Crystal  Space group  Theory  Remark  Largest atomic moment [μB]  Magnetisation [T]  Size of the spin polarisation at Fermi level [%]  Lead of parallel spins over the best other order [meV per magnetic atom]
rhombohedral Ru3BaO12  #161  r2SCAN meta-GGA  the magnetic order is undecided  0.25  0.07  100  2